EAM (force field) run on AuAl in No. 221 finished: unit cell volume = 35.10 Å³, number of formula units Z = 1
r2SCAN+SOC run on SrLaAuS3 in Cmcm finished: unit cell volume (24 atoms) = 591.8 Å³, volume per atom = 24.66 Å³
DFT (r2SCAN) run on MgTa3Os4 in No. 139 finished: unit cell volume = 249.0 Å³, number of atoms in the cell = 16
hybrid DFT (HSE06) run on NiCo8Rh15S32 in No. 12 finished: unit cell volume (112 atoms) = 1933 Å³, volume per atom = 17.26 Å³
DFT (r2SCAN) run on Sc3InGa2N6 in No. 15 finished: unit cell volume = 529.3 Å³, number of atoms in the cell = 48
EAM (force field) run on PtAu in No. 129 finished: unit cell volume (4 atoms) = 64.68 Å³, volume per atom = 16.17 Å³
DFT (PBEsol) run on Cs2Hg2Br2ICl3 in Pm finished: unit cell volume = 405.7 Å³, number of formula units Z = 1
r2SCAN+rVV10 run on Ca2Sn3Bi3 in P-62m finished: unit cell volume (8 atoms) = 239.4 Å³
r2SCAN+rVV10 run on HgTe in P42/mnm finished: unit cell volume = 293.6 Å³, number of atoms in the cell = 8
r2SCAN+rVV10 run on La2Co2S5 in R-3m finished: unit cell volume (hexagonal axes, Z = 3) = 666.1 Å³
DFT (PBE) run on Tm3NiGe4 in P-62c finished: unit cell volume (Z = 2) = 324.2 Å³, volume per atom = 20.26 Å³
Stillinger-Weber (force field) run on CdHg2Zn3Te6 in No. 156 finished: unit cell volume (Z = 1) = 371.3 Å³
MACE-MPA-0 (machine-learned potential) run on BaAl2SnO6 in No. 123 finished: unit cell volume (10 atoms) = 113.4 Å³, volume per atom = 11.34 Å³
DFT (PBEsol) run on Zn4Si4Bi6SbP in No. 1 finished: unit cell volume = 447.7 Å³, number of formula units Z = 1, volume per atom = 27.98 Å³
MACE-MPA-0 (machine-learned potential) run on SrPbZrTiO6 in No. 82 finished: unit cell volume = 269.0 Å³, number of formula units Z = 2
PET-OMat-S (machine-learned potential) run on hcp hafnium in No. 194 finished: unit cell volume = 44.81 Å³, number of atoms in the cell = 2
HSEsol run on columbite magnesium niobate finished: unit cell volume = 397.8 Å³, number of atoms in the cell = 36
DFT (r2SCAN) run on LaCuGa6 in No. 123 finished: unit cell volume = 148.2 Å³, number of atoms in the cell = 8
DFT (PBEsol) run on NiPtSb2 in No. 164 finished: unit cell volume = 74.72 Å³, number of formula units Z = 1
DFT (PBEsol) run on otavite (CdCO3) in R-3c finished: unit cell volume (hexagonal axes) = 342.9 Å³, number of atoms in the cell = 30, volume per atom = 11.43 Å³
DFT (r2SCAN) run on Mg6TiO8 in No. 63 finished: unit cell volume = 593.4 Å³, number of formula units Z = 4
PET-OMAD-S (machine-learned potential) run on CdZnTeSe in No. 160 finished: unit cell volume (hexagonal axes) = 336.4 Å³, number of atoms in the cell = 12
PBE+U run on Cd2CoWO6 in No. 14 finished: unit cell volume = 239.8 Å³, number of formula units Z = 2
rVV10 run on PdPtSn2S8 in P-1 (remark: doubtful: it relaxed to a cell whose proportions differ from the given one's by over 8%) finished: unit cell volume = 257.3 Å³, number of formula units Z = 1, volume per atom = 21.44 Å³
PBE+U run on Sr2La2V4O11 in No. 1 finished: unit cell volume (Z = 1) = 250.6 Å³
vdW-DF3-opt2 run on titanium(IV) sulfide (TiS2) in No. 186 finished: unit cell volume = 114.7 Å³, number of formula units Z = 2
SevenNet-l3i5+D3(BJ) (machine-learned potential) run on HfZrBr4Cl4 in No. 3 finished: unit cell volume = 298.8 Å³, number of atoms in the cell = 10
DFT (r2SCAN) run on TlMn2Se4 in No. 10 finished: unit cell volume = 181.2 Å³, number of formula units Z = 1
DFT (PBEsol) run on GaIn4AsBi4 in No. 160 finished: unit cell volume (hexagonal axes, Z = 3) = 1044 Å³, volume per atom = 34.80 Å³
hybrid DFT (HSE06) run on Ni5Si in No. 65 (remark: doubtful) finished: unit cell volume = 129.4 Å³, number of atoms in the cell = 12
DFT (r2SCAN) run on holmium pyrogermanate (Ho2Ge2O7) in No. 92 finished: unit cell volume (44 atoms) = 567.2 Å³, volume per atom = 12.89 Å³
r2SCAN+D3(BJ)-ATM run on Zr4TeSe3 in No. 107 finished: unit cell volume = 353.7 Å³, number of formula units Z = 2